Simulation summary

Calculations on a Te vacancy defect (v_Te) in ordered Mg₀.₂₅Cd₀.₂₅Zn₀.₅Te (space group I4̄2m) with r2SCAN+rVV10 with HSE06 band edges yield an E_ZPL (electron capture, initial charge +2) of 1.15 eV and a classical ΔEb for nonradiative electron capture at charge +2 of 0.01 eV.
With r2SCAN with HSE06 band edges, we obtain for a substitutional C impurity at the O site (C_O) in BaSi(PO₄)₂ (space group C2/m) (crystallographic position 8j, x/a = 0.02, y/b = 0.25, z/c = 0.33) (remark: further charges may be stable) a zero-phonon line (ZPL) for hole capture at q = -1 of 3.90 eV, a relaxation energy for hole capture in charge state -1 of 1.31 eV, an average vibrational quantum for hole capture by a center of charge -1 of 85 meV, a HR factor S, lower limit (h⁺ capture, charge state -1) of 15.4 and a luminescence band maximum for radiative capture of a hole by the defect with charge -1 of 2.59 eV.
With r2SCAN with HSE06 band edges, we obtain for antisite N on the Ga sublattice (N_Ga) in Ga₂AlN₃ (space group Imm2) a zero-phonon line (ZPL) for hole capture at q = 0 of 2.20 eV, a relaxation energy for hole capture in charge state 0 of 0.47 eV, an average vibrational quantum for hole capture by a center of charge 0 of 73 meV, a HR factor S, lower limit (h⁺ capture, charge state 0) of 6.5, a classical nonradiative hole-trapping barrier (defect charge 0 before capture) of 1.58 eV and a luminescence band maximum for radiative capture of a hole by the defect with charge 0 of 1.73 eV.
With r2SCAN with HSE06 band edges, we obtain for a substitutional Al impurity at the Te site (Al_Te) in tellurium dioxide (TeO₂) (space group Fdd2) (remark: further charges may be stable) a zero-phonon line (ZPL) for hole capture at q = -3 of 2.95 eV, a relaxation energy for hole capture in charge state -3 of 0.96 eV, an average vibrational quantum for hole capture by a center of charge -3 of 44 meV, a HR factor S, lower limit (h⁺ capture, charge state -3) of 21.8, a classical nonradiative hole-trapping barrier (defect charge -3 before capture) of 1.04 eV and a luminescence band maximum for radiative capture of a hole by the defect with charge -3 of 2.00 eV.
With HSE, we obtain for interstitial Zn in 6H-ZnS (space group P63mc) (remark: further charges may be stable) a zero-phonon line (ZPL) for hole capture at q = +1 of 2.33 eV, a relaxation energy for hole capture in charge state +1 of 0.85 eV, a luminescence band maximum for radiative capture of a hole by the defect with charge +1 of 1.48 eV and a luminescence band width at 300 K for capture of a hole by the defect with charge +1 of 0.52 eV.
Calculations on interstitial Se (Seᵢ) in Zn₃TeSe₂ (space group Cc) with r2SCAN+rVV10 with HSE06 band edges yield an E_ZPL (electron capture, initial charge +1) of 1.97 eV, a Franck–Condon shift for electron capture at charge +1 of 0.21 eV, a mean energy of the phonons coupled to electron capture by a center of charge +1 of 21 meV, a Huang–Rhys factor S (lower bound, electron capture, q = +1) of 10.1, a classical ΔEb for nonradiative electron capture at charge +1 of 3.68 eV and a vertical emission energy for radiative electron capture by the +1 state of 1.76 eV.
Calculations on interstitial Ge in Bi4Ge3O12 (space group I-43d) with r2SCAN with HSE06 band edges yield a zero-phonon line (ZPL) for hole capture at q = 0 of 2.62 eV, a relaxation energy for hole capture in charge state 0 of 1.84 eV and a luminescence band width at 300 K for capture of a hole by the defect with charge 0 of 0.75 eV.
With r2SCAN+rVV10 with HSE06 band edges, we obtain for N on O's site in Sr4As2O (space group I4/mmm) (remark: further charges may be stable) an E_ZPL (electron capture, initial charge 0) of 1.38 eV, a Franck–Condon shift for electron capture at charge 0 of 0.32 eV, a mean energy of the phonons coupled to electron capture by a center of charge 0 of 24 meV, a Huang–Rhys factor S (lower bound, electron capture, q = 0) of 13.4, a classical ΔEb for nonradiative electron capture at charge 0 of 0.89 eV and a vertical emission energy for radiative electron capture by the 0 state of 1.07 eV.
With r2SCAN with HSE06 band edges, we obtain for Nb on Hf's site in Na5Hf2F13 (space group C2/m) a zero-phonon line (ZPL) for hole capture at q = 0 of 5.16 eV, a relaxation energy for hole capture in charge state 0 of 1.61 eV, an average vibrational quantum for hole capture by a center of charge 0 of 61 meV, a HR factor S, lower limit (h⁺ capture, charge state 0) of 26.5 and a luminescence band maximum for radiative capture of a hole by the defect with charge 0 of 3.55 eV.
Calculations on Sb on Se's site in GeAsSe (space group Pnna) with r2SCAN+rVV10 with HSE06 band edges yield a zero-phonon line (ZPL) for hole capture at q = -1 of 1.34 eV, a relaxation energy for hole capture in charge state -1 of 0.13 eV, an average vibrational quantum for hole capture by a center of charge -1 of 24 meV, a HR factor S, lower limit (h⁺ capture, charge state -1) of 5.4, a classical nonradiative hole-trapping barrier (defect charge -1 before capture) of 2.79 eV and a luminescence band maximum for radiative capture of a hole by the defect with charge -1 of 1.21 eV.
With r2SCAN with HSE06 band edges, we obtain for a substitutional Cl impurity at the O site (Cl_O) in potassium uranate (K₂UO₄) (space group I4/mmm) (4e site (0, 0, 0.15)) (remark: further charges may be stable) a zero-phonon line (ZPL) for hole capture at q = 0 of 2.40 eV, a relaxation energy for hole capture in charge state 0 of 0.84 eV, an average vibrational quantum for hole capture by a center of charge 0 of 84 meV, a HR factor S, lower limit (h⁺ capture, charge state 0) of 10.0, a classical nonradiative hole-trapping barrier (defect charge 0 before capture) of 0.71 eV and a luminescence band maximum for radiative capture of a hole by the defect with charge 0 of 1.55 eV.
With r2SCAN+rVV10 with HSE06 band edges, we obtain for a Ba vacancy defect (v_Ba) in Ba₃In₂P₄ (space group C2/c) (4e site (0, 0.1, 0.25)) an E_ZPL (electron capture, initial charge +4) of 1.41 eV, a Franck–Condon shift for electron capture at charge +4 of 0.66 eV, a mean energy of the phonons coupled to electron capture by a center of charge +4 of 9 meV, a Huang–Rhys factor S (lower bound, electron capture, q = +4) of 72.9, a classical ΔEb for nonradiative electron capture at charge +4 of 0.22 eV and a vertical emission energy for radiative electron capture by the +4 state of 0.76 eV.
Calculations on interstitial O (Oᵢ) in YBiO₄ (space group P2/c) with r2SCAN with HSE06 band edges yield a zero-phonon line (ZPL) for hole capture at q = 0 of 1.12 eV, a relaxation energy for hole capture in charge state 0 of 0.56 eV, a classical nonradiative hole-trapping barrier (defect charge 0 before capture) of 0.14 eV and a luminescence band maximum for radiative capture of a hole by the defect with charge 0 of 0.56 eV.
With r2SCAN with HSE06 band edges, we obtain for a substitutional La impurity at the Ba site (La_Ba) in dolomite-type barium titanium borate (remark: further charges may be stable; The perfect crystal gains by a distortion that a defect or a carrier set off in another calculation, so it is probably unstable at 0 K, and these numbers are for the undistorted form) a zero-phonon line (ZPL) for hole capture at q = 0 of 3.34 eV, a relaxation energy for hole capture in charge state 0 of 0.94 eV, an average vibrational quantum for hole capture by a center of charge 0 of 95 meV, a classical nonradiative hole-trapping barrier (defect charge 0 before capture) of 1.55 eV, a luminescence band maximum for radiative capture of a hole by the defect with charge 0 of 2.41 eV and a luminescence band width at 300 K for capture of a hole by the defect with charge 0 of 0.72 eV.
With r2SCAN with HSE06 band edges, we obtain for N vacancy in Mg2ZnN2 (space group I4/mmm) (remark: further charges may be stable) an E_ZPL (electron capture, initial charge +2) of 0.91 eV, a Franck–Condon shift for electron capture at charge +2 of 0.31 eV, a mean energy of the phonons coupled to electron capture by a center of charge +2 of 50 meV, a Huang–Rhys factor S (lower bound, electron capture, q = +2) of 6.2, a classical ΔEb for nonradiative electron capture at charge +2 of 0.29 eV and a vertical emission energy for radiative electron capture by the +2 state of 0.60 eV.
Calculations on antisite Ga on the Se sublattice (Ga_Se) in BaGa₂Se₄ (space group Cccm) (8k site at (0.25, 0.25, 0.16)) with r2SCAN+rVV10 with HSE06 band edges (remark: further charges may be stable) yield a zero-phonon line (ZPL) for hole capture at q = 0 of 1.85 eV, a relaxation energy for hole capture in charge state 0 of 0.52 eV, an average vibrational quantum for hole capture by a center of charge 0 of 18 meV, a HR factor S, lower limit (h⁺ capture, charge state 0) of 29.4, a classical nonradiative hole-trapping barrier (defect charge 0 before capture) of 0.86 eV and a luminescence band maximum for radiative capture of a hole by the defect with charge 0 of 1.33 eV.
With r2SCAN with HSE06 band edges, we obtain for a substitutional N impurity at the Se site (N_Se) in Cu₂MgSiSe₂S₂ (space group Fmm2) (remark: further charges may be stable) an E_ZPL (electron capture, initial charge 0) of 1.75 eV, a Franck–Condon shift for electron capture at charge 0 of 0.17 eV, a mean energy of the phonons coupled to electron capture by a center of charge 0 of 48 meV, a classical ΔEb for nonradiative electron capture at charge 0 of 3.78 eV, a vertical emission energy for radiative electron capture by the 0 state of 1.58 eV and an emission linewidth at 300 K for electron capture by the 0 charge state of 0.25 eV.
Calculations on a substitutional Eu impurity at the Sr site (Eu_Sr) in Sr₂Sc₂(B₂O₅)(BO₃)₂ (space group P1̄) with r2SCAN with HSE06 band edges yield an E_ZPL (electron capture, initial charge +1) of 3.57 eV, a Franck–Condon shift for electron capture at charge +1 of 0.86 eV, a mean energy of the phonons coupled to electron capture by a center of charge +1 of 67 meV, a Huang–Rhys factor S (lower bound, electron capture, q = +1) of 12.9, a classical ΔEb for nonradiative electron capture at charge +1 of 2.14 eV and a vertical emission energy for radiative electron capture by the +1 state of 2.71 eV.
With r2SCAN with HSE06 band edges, we obtain for a substitutional Cl impurity at the O site (Cl_O) in orthorhombic bismuth vanadate (8d site (0.15, 0.31, 0.04)) (remark: further charges may be stable) a zero-phonon line (ZPL) for hole capture at q = 0 of 2.56 eV, a relaxation energy for hole capture in charge state 0 of 0.89 eV, an average vibrational quantum for hole capture by a center of charge 0 of 67 meV, a HR factor S, lower limit (h⁺ capture, charge state 0) of 13.2 and a luminescence band maximum for radiative capture of a hole by the defect with charge 0 of 1.67 eV.
With r2SCAN+rVV10 with HSE06 band edges, we obtain for a substitutional Cl impurity at the O site (Cl_O) in C₁₆H₆O₈Pb₂ (space group C2/m) (crystallographic position 8j, x/a = 0.2, y/b = 0.19, z/c = 0.79) a zero-phonon line (ZPL) for hole capture at q = 0 of 2.08 eV, a relaxation energy for hole capture in charge state 0 of 0.51 eV, an average vibrational quantum for hole capture by a center of charge 0 of 114 meV, a classical nonradiative hole-trapping barrier (defect charge 0 before capture) of 1.21 eV, a luminescence band maximum for radiative capture of a hole by the defect with charge 0 of 1.57 eV and a luminescence band width at 300 K for capture of a hole by the defect with charge 0 of 0.58 eV.
Calculations on antisite Zn on the Tm sublattice (Zn_Tm) in CsTmZnTe₃ (space group Cmcm) with r2SCAN+rVV10 with HSE06 band edges (remark: further charges may be stable) yield an E_ZPL (electron capture, initial charge 0) of 1.63 eV, a Franck–Condon shift for electron capture at charge 0 of 0.32 eV, a mean energy of the phonons coupled to electron capture by a center of charge 0 of 14 meV, a Huang–Rhys factor S (lower bound, electron capture, q = 0) of 22.3, a classical ΔEb for nonradiative electron capture at charge 0 of 1.36 eV and a vertical emission energy for radiative electron capture by the 0 state of 1.31 eV.
Calculations on a substitutional Cr impurity at the Li site (Cr_Li) in rock-salt lithium hydride with r2SCAN with HSE06 band edges yield a zero-phonon line (ZPL) for hole capture at q = +1 of 2.32 eV, a relaxation energy for hole capture in charge state +1 of 0.72 eV, an average vibrational quantum for hole capture by a center of charge +1 of 127 meV, a HR factor S, lower limit (h⁺ capture, charge state +1) of 5.6, a classical nonradiative hole-trapping barrier (defect charge +1 before capture) of 0.90 eV and a luminescence band maximum for radiative capture of a hole by the defect with charge +1 of 1.60 eV.
With r2SCAN+rVV10 with HSE06 band edges, we obtain for a substitutional O impurity at the Te site (O_Te) in B1 lead telluride a zero-phonon line (ZPL) for hole capture at q = -2 of 0.93 eV, a relaxation energy for hole capture in charge state -2 of 0.40 eV, an average vibrational quantum for hole capture by a center of charge -2 of 10 meV, a HR factor S, lower limit (h⁺ capture, charge state -2) of 38.1, a classical nonradiative hole-trapping barrier (defect charge -2 before capture) of 0.18 eV and a luminescence band maximum for radiative capture of a hole by the defect with charge -2 of 0.53 eV.
With r2SCAN with HSE06 band edges, we obtain for a substitutional S impurity at the O site (S_O) in hafnium oxide (HfO₂) (space group Pca2₁) (Wyck. 4a, frac. coords. 0.13 0.43 0.36) (remark: further charges may be stable) an E_ZPL (electron capture, initial charge +2) of 3.99 eV, a Franck–Condon shift for electron capture at charge +2 of 2.84 eV, a mean energy of the phonons coupled to electron capture by a center of charge +2 of 47 meV, a Huang–Rhys factor S (lower bound, electron capture, q = +2) of 60.8, a classical ΔEb for nonradiative electron capture at charge +2 of 0.12 eV and a vertical emission energy for radiative electron capture by the +2 state of 1.15 eV.
With r2SCAN with HSE06 band edges, we obtain for N on O's site in AlTaO4 (space group Pbcn) (site 8d at 0.23 0.19 0.08) an E_ZPL (electron capture, initial charge 0) of 2.77 eV.
With r2SCAN with HSE06 band edges, we obtain for a substitutional Sb impurity at the Ge site (Sb_Ge) in Lu₆Ge₄O₁₇ (space group P2/c) (on the 4g position, fractional coordinates 0.28, 0.08, 0.23) (remark: further charges may be stable) a zero-phonon line (ZPL) for hole capture at q = -1 of 3.29 eV, a relaxation energy for hole capture in charge state -1 of 1.99 eV, an average vibrational quantum for hole capture by a center of charge -1 of 29 meV, a HR factor S, lower limit (h⁺ capture, charge state -1) of 69.8, a classical nonradiative hole-trapping barrier (defect charge -1 before capture) of 0.21 eV and a luminescence band maximum for radiative capture of a hole by the defect with charge -1 of 1.30 eV.
With r2SCAN with HSE06 band edges, we obtain for a substitutional Al impurity at the Mg site (Al_Mg) in CuMgVO₄ (space group Cmcm) (remark: further charges may be stable) a zero-phonon line (ZPL) for hole capture at q = 0 of 1.95 eV, a relaxation energy for hole capture in charge state 0 of 0.41 eV, an average vibrational quantum for hole capture by a center of charge 0 of 79 meV, a HR factor S, lower limit (h⁺ capture, charge state 0) of 5.2, a classical nonradiative hole-trapping barrier (defect charge 0 before capture) of 1.42 eV and a luminescence band maximum for radiative capture of a hole by the defect with charge 0 of 1.53 eV.
Calculations on a substitutional Li impurity at the Mg site (Li_Mg) in magnesite (magnesium carbonate) (space group R3̄c) with r2SCAN with HSE06 band edges (remark: further charges may be stable) yield an E_ZPL (electron capture, initial charge 0) of 5.30 eV, a Franck–Condon shift for electron capture at charge 0 of 1.33 eV, a mean energy of the phonons coupled to electron capture by a center of charge 0 of 106 meV, a Huang–Rhys factor S (lower bound, electron capture, q = 0) of 12.6, a classical ΔEb for nonradiative electron capture at charge 0 of 2.95 eV and a vertical emission energy for radiative electron capture by the 0 state of 3.96 eV.
Calculations on Mg vacancy in Mg2SiO4 (space group Cmc21) (site 4a at 0 0.36 0.17) with r2SCAN with HSE06 band edges yield an E_ZPL (electron capture, initial charge -1) of 4.72 eV, a Franck–Condon shift for electron capture at charge -1 of 1.45 eV, a mean energy of the phonons coupled to electron capture by a center of charge -1 of 78 meV, a Huang–Rhys factor S (lower bound, electron capture, q = -1) of 18.7, a classical ΔEb for nonradiative electron capture at charge -1 of 1.84 eV and a vertical emission energy for radiative electron capture by the -1 state of 3.27 eV.
Calculations on N on Ge's site in Ge3N4 (space group P31c) (site 6c at 0.08 0.51 0) with r2SCAN with HSE06 band edges (remark: further charges may be stable) yield a zero-phonon line (ZPL) for hole capture at q = -1 of 2.47 eV, a relaxation energy for hole capture in charge state -1 of 0.88 eV, an average vibrational quantum for hole capture by a center of charge -1 of 47 meV, a classical nonradiative hole-trapping barrier (defect charge -1 before capture) of 0.72 eV, a luminescence band maximum for radiative capture of a hole by the defect with charge -1 of 1.59 eV and a luminescence band width at 300 K for capture of a hole by the defect with charge -1 of 0.56 eV.
Calculations on a substitutional C impurity at the O site (C_O) in palladium selenite (PdSeO₃) (space group P2₁/m) (2e site (0.29, 0.25, 0.94)) with r2SCAN+rVV10 with HSE06 band edges (remark: further charges may be stable) yield a zero-phonon line (ZPL) for hole capture at q = -1 of 1.85 eV, a relaxation energy for hole capture in charge state -1 of 0.41 eV, an average vibrational quantum for hole capture by a center of charge -1 of 63 meV, a HR factor S, lower limit (h⁺ capture, charge state -1) of 6.5, a classical nonradiative hole-trapping barrier (defect charge -1 before capture) of 1.27 eV and a luminescence band maximum for radiative capture of a hole by the defect with charge -1 of 1.44 eV.
With r2SCAN with HSE06 band edges, we obtain for a substitutional N impurity at the Sn site (N_Sn) in BaGaSnH (space group P3m1) a zero-phonon line (ZPL) for hole capture at q = 0 of 0.51 eV, a relaxation energy for hole capture in charge state 0 of 0.10 eV, a luminescence band maximum for radiative capture of a hole by the defect with charge 0 of 0.41 eV and a luminescence band width at 300 K for capture of a hole by the defect with charge 0 of 0.17 eV.